With r2SCAN, we obtain for RbBe2PH2 (#63) an average Rb Bader charge of 0.81 e, an average Be Bader charge of 1.63 e, an average P Bader charge of -2.32 e and an average H Bader charge of -0.87 e.

Calculations on LaZr9O20 (#1) with r2SCAN yield an average La Bader charge of 2.17 e, an average Zr Bader charge of 2.69 e and an average O Bader charge of -1.32 e.

Calculations on U2Ga3Al (#194) with r2SCAN yield an average U Bader charge of 0.89 e, an average Ga Bader charge of -0.91 e and an average Al Bader charge of 0.94 e.

Calculations on KBiP2S7 (#14) with r2SCAN+rVV10 yield an average K Bader charge of 0.85 e, an average Bi Bader charge of 1.48 e, an average P Bader charge of 1.60 e and an average S Bader charge of -0.79 e.

With r2SCAN, we obtain for Ca2Pd3Si2 (C2/m) an average Ca Bader charge of 1.39 e, an average Pd Bader charge of -0.87 e and an average Si Bader charge of -0.08 e.

Calculations on VNi4Pt (#216) with r2SCAN yield an average V Bader charge of 1.33 e, an average Ni Bader charge of -0.13 e and an average Pt Bader charge of -0.83 e.

Calculations on Sr2Rh3PdSn4 (P-4m2) with r2SCAN yield an average Sr Bader charge of 1.42 e, an average Rh Bader charge of -1.01 e, an average Pd Bader charge of -0.74 e and an average Sn Bader charge of 0.23 e.

With r2SCAN, we obtain for Y4Pt3Ga (#25) an average Y Bader charge of 1.70 e, an average Pt Bader charge of -1.88 e and an average Ga Bader charge of -1.18 e.